According to r2SCAN meta-GGA, CsLiRu2O8 (C2/m) has a magnetisation μ<sub>0M</sub> of 0.11 T and a spin polarization P at the Fermi energy of 100 %. According to r2SCAN meta-GGA, CrTi<sub>2</sub>Se<sub>4</sub> (#12) has a magnetisation μ<sub>0M</sub> of 0.49 T and a spin polarization P at the Fermi energy of 88 %. According to r2SCAN meta-GGA, Ba<sub>5</sub>In<sub>2</sub> (#72) has a magnetisation μ<sub>0M</sub> of 0.001 T and a spin polarization P at the Fermi energy of 78 %. According to r2SCAN meta-GGA, UVP (Pnma) has a magnetisation μ<sub>0M</sub> of 0.31 T and a spin polarization P at the Fermi energy of -11 %.